Compound; Space group; Case; Theory; Remark; Result; measured
Rb3U2NpSe6; No. 12; -; hybrid DFT (HSE06); -; calculated Eg 1.2 eV; -
barium monoferrite (BaFe2S4); -; -; DFT (r2SCAN); -; bulk modulus B0 31 GPa; -
palladium (Pd); -; -; DFT (r2SCAN); -; "ρ 11.80 g/cm^3; energy relative to competing phases 0 meV atom⁻¹; E_coh 4.10 eV atom⁻¹; density of states at the Fermi level 1.38 per eV per atom"; density 12 g/cm³ (at STP), cohesive energy 376 kJ/mol (0 K)
VCrAs2; No. 26; -; hybrid DFT (HSE06); -; mean atomic volume 14 Å^3/atom; -
Ca2PtAu; P21/m; -; DFT (r2SCAN); -; "absorption cross section per unit volume of a small sphere in water from 400 to 700 nm 17 μm²/μm³; absorption cross section per unit volume of a small sphere in water from 700 to 1350 nm 11 μm²/μm³"; -
KSbCl4; No. 15; -; r2SCAN+rVV10; -; "K 3p orbital occupancy per atom 6.0; potassium 3p band centre (filled states only, valence band top at zero) -11.88 eV; Sb 5s orbital occupancy per atom 1.9; antimony 5s band centre (filled states only, valence band top at zero) -7.29 eV; Sb 5p orbital occupancy per atom 2.1; Cl 3p orbital occupancy per atom 5.5"; -
strontium thiocyanate (Sr(SCN)2); No. 15; S_N center; r2SCAN with HSE06 band edges; -; "no. of unpaired electrons for defect charge +1 0.00; no. of unpaired electrons for defect charge 0 1; no. of unpaired electrons for defect charge -1 0.00; no. of unpaired electrons for defect charge -2 1; no. of unpaired electrons for defect charge -3 0.00"; -
RbK2AgBr4; No. 63; -; r2SCAN+rVV10; -; mean atomic volume 34 Å^3/atom; -
cadmium metaarsenate (CdAs2O6); No. 162; evaluated at temperature T = 600 K; DFT (r2SCAN); -; "third-order anharmonic force in classically sampled thermal configurations as a percent of the harmonic force 15; 4ph percentage of the scattering rate of heat-carrying modes 12; percentage contribution of tunneling to thermal conductivity 8"; -
hexagonal boron nitride; -; nearest-neighbor V_N–H_i pair; DFT (r2SCAN); -; "metastable double donor level (2+/+) above Ev 0.92 eV; metastable donor level (+/0) above Ev 0.74 eV"; -
C13H8Co2MoO7; No. 2; -; r2SCAN+rVV10; -; hole effective mass mh* at 12° to the [111] axis 47 m_0; -
α-BiNbO4(010) grown on hexagonal Na3P(0001); -; -; r2SCAN+rVV10; -; "work per unit area to separate the interface into two free surfaces 1.36 J/m2; closest atomic contact across the interface 2.18 angstrom; interfacial dipole 0.81 eV"; -
YZrSi2; No. 38; -; DFT (r2SCAN); -; "interband contribution to ε2 at 0.5 eV 32; interband contribution to ε2 at 0.75 eV 28; interband contribution to ε2 at 1 eV 20; interband contribution to ε2 at 1.25 eV 21; interband contribution to ε2 at 1.5 eV 18; interband contribution to ε2 at 2 eV 16"; -
zirconium tribromide (ZrBr3); No. 193; -; r2SCAN+rVV10; -; closest Zr–Br contact distance 2.70 angstrom; -
indium(III) arsenate (InAsO4); No. 13; -; r2SCAN+rVV10; -; bulk modulus B0 201 GPa; -
ZrCo2Ag; No. 51; -; DFT (r2SCAN); -; "ρ 8.53 g/cm^3; energy relative to competing phases 114 meV atom⁻¹; E_coh 4.58 eV atom⁻¹; density of states at the Fermi level 0.59 per eV per atom"; -
skutterudite rhodium triantimonide; -; -; revPBE+D3; -; "elastic constant C33 197 GPa; elastic constant C44 48.0 GPa; elastic constant C66 48.0 GPa"; -
TlNiAtO6; No. 149; -; r2SCAN+U; -; "magnitude of ms(Ni) with SOC 1.67 Bohr magnetons; total spin magnetic moment with spin-orbit coupling 1.98 μB per formula unit"; -
Cr2AlC; R3m; -; DFT (r2SCAN); -; "average linear thermal expansivity at T = 300 K 9.5 ×10⁻⁶ K⁻¹; linear thermal expansivity α averaged over the range 300–1000 K 11.2 ×10⁻⁶ K⁻¹; fully quasi-harmonic thermal expansion coefficient at 300 K 9.9 ×10⁻⁶ K⁻¹; electronic contribution to the thermal expansion coefficient 0.1 ×10⁻⁶ K⁻¹; Grüneisen parameter γ at 300 K 1.54; thermal pressure coefficient at 300 K 4.5 MPa/K"; Cr2AlC (211 MAX phase, P63/mmc): linear thermal expansion coefficient 12.8 10⁻⁶/K (polycrystal, dilatometry)
ZrMn4Al8; No. 139; -; DFT (r2SCAN); -; E_f -0.3 eV atom⁻¹; -
TaWAl6; No. 123; -; DFT (r2SCAN); -; "shortest Al–Al distance 2.70 angstrom; closest Ta–Al contact distance 2.70 angstrom; closest W–Al contact distance 2.70 angstrom"; -
Ca7CuPt2O12; C2; -; DFT (r2SCAN); -; "root-mean-square displacement of Ca along one axis at 0 K 0.047 angstrom; root-mean-square displacement of Cu along one axis at 0 K 0.042 angstrom; root-mean-square displacement of Pt along one axis at 0 K 0.026 angstrom; root-mean-square displacement of O along one axis at 0 K 0.058 angstrom"; -
tungsten diarsenide (WAs2); No. 12; -; DFT (r2SCAN); -; minimum optical phonon frequency ω_min at the Γ point (imaginary modes negative) 120.3 1/cm; -
pyrochlore Sm2Pt2O7; -; -; hybrid DFT (HSE06); 4f levels left out; calculated Eg 2.8 eV; -
Rb2NaPBr6; No. 225; -; hybrid DFT (HSE06); -; "calculated minimum direct band gap 3.06 eV; calculated energy gap including spin-orbit interaction 2.76 eV"; -
Ni7As; Fm-3m; -; DFT (r2SCAN); -; electric field gradient Vzz at As 0.00 ×10²¹ V/m²; -
KAlAs2O7; No. 2; evaluated at temperature T = 600 K; DFT (r2SCAN); -; "third-order anharmonic force in classically sampled thermal configurations as a percent of the harmonic force 20; 4ph percentage of the scattering rate of heat-carrying modes 22; percentage contribution of tunneling to thermal conductivity 48"; -
InGe; No. 123; -; AM05; -; minimum optical phonon frequency ω_min at the Γ point (imaginary modes negative) 68.91 1/cm; -
Ru2AlP; No. 63; (1 0 0) facet, 4.6-Å-thick slab; SOGGA; -; E_vac − EF 4.4 eV; -
Ba4La2Ti3Nb2O18; No. 166; -; DFT (r2SCAN); -; "closest Nb–O contact distance 1.87 angstrom; closest Ti–O contact distance 1.93 angstrom; closest La–O contact distance 2.56 angstrom; closest Ba–O contact distance 2.77 angstrom"; -
Na2LiRhH6; No. 225; -; DFT (r2SCAN); -; "mean electronic dielectric constant ε∞ 3.844; long-wavelength index of refraction (isotropic average) 1.961; optical anisotropy Δn (ne − no) 0.000"; -
CsNa2BiBr6; No. 146; -; r2SCAN shifted to the HSE06 gap + spin-orbit coupling; -; "absorption threshold for vertical transitions at α = 1 μm⁻¹ 3.26 eV; calculated absorption edge offset above Eg 0.03 eV; absorption threshold for vertical transitions at α = 10 μm⁻¹ 3.30 eV; α_dir(589 nm) 0.00 per μm; ideal PCE at 0.5 μm absorber thickness (direct transitions only) 2.5 %"; -